DFT results

Task: estimate the r²SCAN with HSE06 band edges result for orthorhombic Y3GaS6 (Cmc21).
Answer: p type limit above valence band 0.42 eV and n type limit below conduction band 0.36 eV

Q: What does r²SCAN+rVV10 with HSE06 band edges give for rhombohedral CdGaSbS (R3m)?
A: The p type limit above valence band is -0.53 eV and the n type limit below conduction band is -0.19 eV.